silver oxide (Ag2O) in P3121, no. 152 by PBE -> cell volume 266.8 Å³, number of formula units Z 6, volume per atom 14.82 Å³
barium bismuth oxide (BaBi2O4) in C2/m, no. 12 by CHGNet 0.3.0 (machine-learned potential) -> unit cell volume (14 atoms) 294.4 Å³
B2 ScPt in Pm-3m by r2SCAN -> volume of the conventional unit cell 35.52 Å³, number of atoms in the cell 2
Li3GdP2 in P-3m1 by r2SCAN -> unit cell volume (6 atoms) 98.34 Å³
La-Sc-Rh-Zn compound LaSc2RhZn2 in I4mm, no. 107 by PET-MAD-S 1.6 (machine-learned potential) -> unit cell volume (Z = 4) 485.3 Å³
strontium calcium zirconium nitride (SrCaZr2N4) in Imma, no. 74 by r2SCAN -> unit cell volume 446.2 Å³, number of formula units Z 4, volume per atom 13.94 Å³
rhodium boride (Rh2B) in Pnnm, no. 58 by PET-OMat-S (machine-learned potential) -> cell volume V 72.61 Å³, number of formula units Z 2
hafnium platinum selenide (HfPtSe4) in P2/m, no. 10 by rVV10 -> unit-cell volume (Z = 1) 144.7 Å³